Computed values

r²SCAN with HSE06 band edges run on Y4Zr3O12 (P-1), Cl on O's site, site 2i at 0.41 0.58 0.18 finished: unpaired-spin count for q = +1 = 0.00, unpaired-spin count for q = 0 = 1, unpaired-spin count for q = -1 = 0.00